Task: estimate the B3LYP result for InI in Cmcm (remark: it relaxed far from the starting structure).
Answer: calculated minimum direct band gap 3.42 eV

Task: estimate the AM05 result for NaGeAs in R3m (on the lattice of NaGeP).
Answer: calculated smallest valence-to-conduction band gap at the same k-point 1.541 eV